We ran r2SCAN meta-GGA on UZrN2 (No. 166) and found that its net magnetic moment is 2.1 μB per formula unit.

We ran DFT (PBEsol) on Ti2CrGa2 (No. 127) (remark: another spin order may be lower) and found that its net moment m per formula unit is 1.17 μB.

When BaNi2Sn2 (No. 11) is calculated with DFT (PBE), the net magnetic moment is 0.00 μB/formula unit.

When KCoTiO4 (No. 28) is calculated with r2SCAN+rVV10, the net magnetic moment is 0.00 μB/formula unit.

When Fe2IrPd2Ni3 (No. 25) is calculated with DFT-LDA (remark: another spin order may be lower), the total magnetic moment is 8.98 μB/formula unit.

When BaLaTaO5 (P21/c) is calculated with r2SCAN meta-GGA, the total magnetic moment is 0.00 μB/formula unit.

When Mn2CuGe (P4/mmm) is calculated with r2SCAN meta-GGA (remark: other calculations of this phase find no net moment), the net moment m per formula unit is 6.32 μB.

When LuWO4Cl (No. 2) is calculated with r2SCAN+rVV10, the total spin moment per formula unit is 0.00 μB.

We ran r2SCAN meta-GGA on KSc4GeS4 (No. 166) and found that its net moment per formula unit is 0.00 μB.

When FeAl (Pm-3m) is calculated with HSE06 hybrid DFT (remark: other calculations of this phase find no net moment), the magnetic moment is 0.77 μB/formula unit.

We ran PBEsol+SOC on Ni6IrPt (No. 123) and found that its total spin moment is 3.26 μB per formula unit.

We ran r2SCAN+rVV10 on Mn3Co4Pb (No. 139) (remark: another spin order may be lower) and found that its total spin moment is 13.30 μB per formula unit.